DFT results

When CrVO4-type VPO4 in Cmcm is calculated with HSE06, on the structure from r2SCAN+U, the optical dielectric constant ε_∞ calculated with HSE06 is 3.46.